Computed values

Ba2Pd4Si3 in Cmce
functional: DFT-r2SCAN
hyperbolic spectral bandwidth Δ(ħω): 0.00 eV
average interband ε₂ between 800 and 2500 nm: 28

C₄H₁₂Si in #62, at 8 GPa
functional: HSE06+D3
longest C bond length in the first coordination shell: 1.085 angstrom
relative change in volume ΔV/V0: -29.93 %

ordered Sr₀.₅Ca₀.₅Si in #38
functional: DFT-r2SCAN
main component Vzz of the EFG tensor at Sr: -1.06 ×10²¹ V/m²
EFG asymmetry parameter η at the Sr site: 0.45
modulus of the strontium nuclear quadrupole coupling e²Qq/h: 7.80 MHz
highest-frequency Sr NQR line: 1.28 MHz
main component Vzz of the EFG tensor at Ca: -1.02 ×10²¹ V/m²
EFG asymmetry parameter η at the Ca site: 0.65

Ta₂CdBa₃O₉ in #164, Ni_Ta
functional: r²SCAN with HSE06 band edges
(+2/+1) thermodynamic transition level below the conduction band edge: 4.97 eV
(+1/-1) thermodynamic transition level above the valence band edge: 1.20 eV
(+1/-1) thermodynamic transition level below the conduction band edge: 3.90 eV
(-1/-2) thermodynamic transition level above the valence band edge: 2.51 eV
(-1/-2) thermodynamic transition level below the conduction band edge: 2.59 eV